Formula & Symmetry & Theory & Cell volume V (26 atoms) [Å³] \\
\hline
Sc2Ga2SnO8 & C2/m & r²SCAN & 304.5 \\